First-principles data

r2SCAN+rVV10 with HSE06 band edges predicts that a native Se interstitial in Bi2Ca2Se5 [P-3m1] (at the allowed chemical potentials that minimize its formation energy) has a formation energy (E_F = E_g/2) of 1.50 eV. MACE-MPA-0 (machine-learned potential) gives an Au-for-Cd substitution in HgCdTe2 [I-42d] (1/8 substitution) an energy of substitution of 0.84 eV. HSE06 predicts that PdHf2Si2 [C2/m] has a ΔH_f of -0.97 eV atom⁻¹. r2SCAN+rVV10 with HSE06 band edges predicts that Be on B's site in BaB2Se4 [Cc] (site 4a at 0.08 0.48 0.91, in the growth that favours it most) (remark: further charges may be stable) has a defect formation energy ΔH_D,q (q = 0, E_F = E_V) of 0.95 eV and a defect formation energy ΔH_D,q (q = -1, E_F = E_V) of 1.62 eV. r2SCAN gives Nb3Ta2B6 [Cmmm] a CIE L* of 77, a CIELAB a* of 0.00, a yellowness (b*) of 5 and a CIE 1976 a,b chroma of 5. r2SCAN+rVV10 predicts that rhombohedral RbNdS2(0001) grown on rhombohedral Al2O3(0001) has a work of separation per unit area of 0.48 J m⁻², a closest atomic contact across the interface of 2.48 Å and an interface dipole barrier of -2.66 eV. r2SCAN predicts that Sc3N2 [R-3m] has a highest magnetic moment on any atom of 0.12 Bohr magnetons, a saturation magnetization of 0.00 T, an abs(P(E_F)) of 0.00 % and a magnetic energy difference ΔE = E_other − E_FM (lowest-energy other order) of -36.6 meV per magnetic atom. r2SCAN gives the 99Ru Mössbauer spectrum of RuPt8 [I4/mmm] a Ru isomer shift δ (vs. Ru metal) of -0.40 mm/s, a Mössbauer quadrupole coupling of ruthenium of -0.10 mm/s, an EFG tensor eigenvalue V_zz for Ru of -1.34 ×10²¹ V/m² and a Ru quadrupolar asymmetry parameter η_Q of 0.00.